Simulation summary

- Zr6CoBi2 (space group P-62m): r2SCAN energy given off on taking up H2 1.62 eV per molecule, mass that the first step takes up as H2 0.46 %